Calculated properties

At the r2SCAN meta-GGA level, Y3HfN4 (Cmmm) shows a mass density of 7.60 g/cm3, an energy above the convex hull of competing phases of 10 meV atom⁻¹, a cohesive energy of the solid of 6.70 eV atom⁻¹ and an electronic DOS g(E_F) of 0.14 per eV per atom.

At the HSE06 hybrid DFT level, CoO2 (Pnma) shows a largest magnitude of the magnetisation integrated over one Co-centred atomic sphere of 0.86 μ_B and a largest magnitude of the magnetisation integrated over one O-centred atomic sphere of 0.13 μ_B.

At the r2SCAN meta-GGA level, Au8GeSb2 (C2/m) shows an unscreened Drude plasma frequency ħω_p of 5.38 eV, a lowest unscreened intraband plasma energy over electric-field directions of 4.45 eV, a lowest plasmon frequency of 10.51 eV, a −Re(ε)/Im(ε) at a wavelength of 633 nm of 0.93, a solar absorptivity of the opaque material of 24 % and a luminous transmittance T_lum for a 10 nm thin film of 21 %.

At the r²SCAN+rVV10 with HSE06 band edges level, a lithium-on-mercury substitution in MgHgCd2Se4 (I-42m) (optimal growth conditions for forming the defect) shows a formation energy at the VBM for charge state +1 of 1.07 eV, a formation energy at the VBM for charge state 0 of 1.09 eV and a formation energy at the VBM for charge state -1 of 1.20 eV.